Computed values

neodymium copper oxide (Nd₂CuO₄) (#139)
functional: DFT-r2SCAN
unit cell volume: 184.3 Å³
number of atoms in the cell: 14

manganese monosulfide (MnS) (#225)
functional: DFT-r2SCAN
remark: not the ground state
unit cell volume: 142.3 Å³
number of atoms in the cell: 8

CdHgTe2 (Cm)
functional: Stillinger-Weber (force field)
unit cell volume: 270.7 Å³
number of formula units Z: 2

trirutile nickel tantalate
functional: DFT-PBE
unit cell volume: 208.4 Å³
number of formula units Z: 2

Ru4GeSi (P-6m2)
functional: DFT-PBE
unit cell volume: 83.07 Å³
number of atoms in the cell: 6

CaMg₃La₂Pt₄ (#21)
functional: DFT-PBEsol
unit cell volume (Z = 2): 433.1 Å³
volume per atom: 21.66 Å³

AuCu₂GeTe₄ (#40)
functional: DFT-PBEsol
unit cell volume: 866.2 Å³
number of atoms in the cell: 32
volume per atom: 27.07 Å³

Rb2CaCuF6 (P4/mmm)
functional: DFT-r2SCAN
unit cell volume (10 atoms): 155.4 Å³

Ta7NbAu4 (I4mm)
functional: DFT-PBEsol
unit cell volume: 416.2 Å³
number of formula units Z: 2

C12H8AgN5O3 (C2)
functional: rVV10
unit cell volume: 626.9 Å³
number of formula units Z: 2
volume per atom: 10.81 Å³

β-zinc metaphosphate
functional: CHGNet 0.3.0 (machine-learned potential)
unit cell volume (72 atoms): 1011 Å³

Sr₂ZnTl₂Sn (#156)
functional: DFT-r2SCAN
unit cell volume: 174.3 Å³
number of atoms in the cell: 6